Calculated properties

At the DFT-r2SCAN level, Sm5Ir2O12 [C2/m] shows a magnitude of the Ir spin magnetic moment with spin-orbit coupling, excluding 4f moments of 0.48 μ_B.